Calculations on MgHgS2 (R3m) with r2SCAN + spin-orbit coupling (remark: The undoped crystal's own electrons and holes change the coefficient by 10 μV/K or more up to 10¹⁸ per cm³ at 900 K, and the second set's often at heavier doping and lower temperature too. Those values hang on the gap, and on giving electrons and holes the same relaxation time. r2SCAN usually makes a gap too narrow. HSE06 gives these bands a gap of 1.68 eV) yield a ratio of electrical conductivity to relaxation time at 600 K without doping of 0.00013 ×10¹⁸ per Ω m s and a ratio of electrical conductivity to relaxation time at 900 K without doping of 0.0083 ×10¹⁸ per Ω m s.
Calculations on Ba3SrSi2 (Pmc21) with HSE06 + spin-orbit coupling yield a ratio of electrical conductivity to relaxation time at 300 K without doping of 1.1e-05 ×10¹⁸ per Ω m s, a ratio of electrical conductivity to relaxation time at 600 K without doping of 0.011 ×10¹⁸ per Ω m s and a ratio of electrical conductivity to relaxation time at 900 K without doping of 0.15 ×10¹⁸ per Ω m s.
Calculations on TmCuPb (P63mc) with r2SCAN + spin-orbit coupling (remark: The undoped crystal's own electrons and holes change the coefficient by 10 μV/K or more up to 10²⁰ per cm³ at 300 K, up to 10²¹ at 600 K and up to 10²¹ at 900 K, and the second set's often at heavier doping and lower temperature too. Those values, of which some even have their sign reversed, hang on the overlap, and on giving electrons and holes the same relaxation time. r2SCAN can close a real gap. In the DFT code and without spin-orbit coupling, HSE06 gives these bands no gap) yield a ratio of electrical conductivity to relaxation time at 300 K without doping of 85 ×10¹⁸ per Ω m s, a ratio of electrical conductivity to relaxation time at 600 K without doping of 85 ×10¹⁸ per Ω m s and a ratio of electrical conductivity to relaxation time at 900 K without doping of 85 ×10¹⁸ per Ω m s.
Calculations on antiperovskite Rb3AuO (Pm-3m) with HSE06 + spin-orbit coupling yield a ratio of electrical conductivity to relaxation time at 600 K without doping of 0.0024 ×10¹⁸ per Ω m s and a ratio of electrical conductivity to relaxation time at 900 K without doping of 0.090 ×10¹⁸ per Ω m s.
Calculations on HfTiS6 (Pm) with r2SCAN + spin-orbit coupling (remark: The undoped crystal's own electrons and holes change the coefficient by 10 μV/K or more up to 10¹⁹ per cm³ at 900 K, and the second set's often at heavier doping and lower temperature too. Those values hang on the gap, and on giving electrons and holes the same relaxation time. r2SCAN usually makes a gap too narrow. HSE06 gives these bands a gap of 1.46 eV) yield a ratio of electrical conductivity to relaxation time at 600 K without doping of 0.0024 ×10¹⁸ per Ω m s and a ratio of electrical conductivity to relaxation time at 900 K without doping of 0.066 ×10¹⁸ per Ω m s.
Calculations on K4CdAs2 (R-3m) with r2SCAN + spin-orbit coupling (remark: The undoped crystal's own electrons and holes change the coefficient by 10 μV/K or more up to 10¹⁹ per cm³ at 900 K, and the second set's often at heavier doping and lower temperature too. Those values, of which some even have their sign reversed, hang on the gap, and on giving electrons and holes the same relaxation time. r2SCAN usually makes a gap too narrow. HSE06 gives these bands a gap of 1.28 eV) yield a ratio of electrical conductivity to relaxation time at 600 K without doping of 0.00074 ×10¹⁸ per Ω m s and a ratio of electrical conductivity to relaxation time at 900 K without doping of 0.032 ×10¹⁸ per Ω m s.
Calculations on Sb3AsTe6 (P21/m) with HSE06 + spin-orbit coupling yield a smallest eigenvalue of the σ/τ tensor at zero doping and 300 K of 0.0067 ×10¹⁸ per Ω m s, a smallest eigenvalue of the σ/τ tensor at zero doping and 600 K of 0.16 ×10¹⁸ per Ω m s and a smallest eigenvalue of the σ/τ tensor at zero doping and 900 K of 0.56 ×10¹⁸ per Ω m s.
With r2SCAN + spin-orbit coupling, we obtain for OsGe2 (C2/m) (remark: The undoped crystal's own electrons and holes change the coefficient by 10 μV/K or more up to 10²⁰ per cm³ at 300 K, up to 10²⁰ at 600 K and up to 10²¹ at 900 K, and the second set's often at heavier doping and lower temperature too. Those values hang on the overlap, and on giving electrons and holes the same relaxation time. HSE06 gives these bands a gap of 0.22 eV) a smallest eigenvalue of the σ/τ tensor at zero doping and 300 K of 3.1 ×10¹⁸ per Ω m s, a smallest eigenvalue of the σ/τ tensor at zero doping and 600 K of 6.5 ×10¹⁸ per Ω m s and a smallest eigenvalue of the σ/τ tensor at zero doping and 900 K of 11 ×10¹⁸ per Ω m s.
With r2SCAN + spin-orbit coupling, we obtain for SrGaSbO (P63mc) an intrinsic a-axis conductivity per unit relaxation time (σa/τ) at T = 600 K of 0.00014 ×10¹⁸ per Ω m s, an intrinsic a-axis conductivity per unit relaxation time (σa/τ) at T = 900 K of 0.012 ×10¹⁸ per Ω m s, a ratio of c-axis electrical conductivity to relaxation time at 600 K without doping of 6e-06 ×10¹⁸ per Ω m s and a ratio of c-axis electrical conductivity to relaxation time at 900 K without doping of 0.00041 ×10¹⁸ per Ω m s.
Calculations on In4SeS3 (Pmn21) with r2SCAN + spin-orbit coupling (remark: The undoped crystal's own electrons and holes change the coefficient by 10 μV/K or more up to 10¹⁸ per cm³ at 900 K, and the second set's often at heavier doping and lower temperature too. Those values hang on the gap, and on giving electrons and holes the same relaxation time. r2SCAN usually makes a gap too narrow. HSE06 gives these bands a gap of 1.48 eV) yield a ratio of electrical conductivity to relaxation time at 600 K without doping of 0.00016 ×10¹⁸ per Ω m s and a ratio of electrical conductivity to relaxation time at 900 K without doping of 0.011 ×10¹⁸ per Ω m s.
Calculations on Cd2GeAs4 (Pnma) with r2SCAN + spin-orbit coupling (remark: The undoped crystal's own electrons and holes change the coefficient by 10 μV/K or more up to 10¹⁸ per cm³ at 600 K and up to 10¹⁹ at 900 K, and the second set's often at heavier doping and lower temperature too. Those values, of which some even have their sign reversed, hang on the gap, and on giving electrons and holes the same relaxation time. r2SCAN usually makes a gap too narrow. HSE06 gives these bands a gap of 0.66 eV) yield a ratio of electrical conductivity to relaxation time at 300 K without doping of 0.00078 ×10¹⁸ per Ω m s, a ratio of electrical conductivity to relaxation time at 600 K without doping of 0.091 ×10¹⁸ per Ω m s and a ratio of electrical conductivity to relaxation time at 900 K without doping of 0.60 ×10¹⁸ per Ω m s.
Calculations on Mg3Cu2Zn2P4 (P-3m1) with HSE06 + spin-orbit coupling yield an intrinsic a-axis conductivity per unit relaxation time (σa/τ) at T = 300 K of 0.36 ×10¹⁸ per Ω m s, an intrinsic a-axis conductivity per unit relaxation time (σa/τ) at T = 600 K of 3.1 ×10¹⁸ per Ω m s, an intrinsic a-axis conductivity per unit relaxation time (σa/τ) at T = 900 K of 7.5 ×10¹⁸ per Ω m s, a ratio of c-axis electrical conductivity to relaxation time at 300 K without doping of 0.13 ×10¹⁸ per Ω m s, a ratio of c-axis electrical conductivity to relaxation time at 600 K without doping of 1.2 ×10¹⁸ per Ω m s and a ratio of c-axis electrical conductivity to relaxation time at 900 K without doping of 3.2 ×10¹⁸ per Ω m s.
Calculations on Au3SnP7 (P21/m) with HSE06 + spin-orbit coupling yield a ratio of electrical conductivity to relaxation time at 300 K without doping of 0.00030 ×10¹⁸ per Ω m s, a ratio of electrical conductivity to relaxation time at 600 K without doping of 0.073 ×10¹⁸ per Ω m s and a ratio of electrical conductivity to relaxation time at 900 K without doping of 0.56 ×10¹⁸ per Ω m s.
Calculations on BiSiSe3 (R-3) with r2SCAN + spin-orbit coupling (remark: The undoped crystal's own electrons and holes change the coefficient by 10 μV/K or more up to 10¹⁸ per cm³ at 600 K and up to 10¹⁹ at 900 K, and the second set's often at heavier doping and lower temperature too. Those values hang on the gap, and on giving electrons and holes the same relaxation time. r2SCAN usually makes a gap too narrow. HSE06 gives these bands a gap of 0.72 eV) yield a ratio of electrical conductivity to relaxation time at 300 K without doping of 3e-05 ×10¹⁸ per Ω m s, a ratio of electrical conductivity to relaxation time at 600 K without doping of 0.015 ×10¹⁸ per Ω m s and a ratio of electrical conductivity to relaxation time at 900 K without doping of 0.16 ×10¹⁸ per Ω m s.
With HSE06 + spin-orbit coupling, we obtain for Zr2TiSe6 (C2/m) an intrinsic conductivity normalised by the scattering time τ along the axis of highest σ at 300 K of 0.00050 ×10¹⁸ per Ω m s, an intrinsic conductivity normalised by the scattering time τ along the axis of highest σ at 600 K of 0.13 ×10¹⁸ per Ω m s, an intrinsic conductivity normalised by the scattering time τ along the axis of highest σ at 900 K of 1.1 ×10¹⁸ per Ω m s, a σ2/τ (undoped, 300 K) of 0.00046 ×10¹⁸ per Ω m s, a σ2/τ (undoped, 600 K) of 0.12 ×10¹⁸ per Ω m s and a σ2/τ (undoped, 900 K) of 1.0 ×10¹⁸ per Ω m s.
With r2SCAN + spin-orbit coupling, we obtain for CaCu4As2 (R-3m) (remark: The undoped crystal's own electrons and holes change the coefficient by 10 μV/K or more up to 10²¹ per cm³ at 300 K, up to 10²¹ at 600 K and up to 10²¹ at 900 K, and the second set's often at heavier doping and lower temperature too. Those values, of which some even have their sign reversed, hang on the overlap, and on giving electrons and holes the same relaxation time. r2SCAN can close a real gap. HSE06 gives these bands no gap) a ratio of electrical conductivity to relaxation time at 300 K without doping of 210 ×10¹⁸ per Ω m s, a ratio of electrical conductivity to relaxation time at 600 K without doping of 210 ×10¹⁸ per Ω m s and a ratio of electrical conductivity to relaxation time at 900 K without doping of 210 ×10¹⁸ per Ω m s.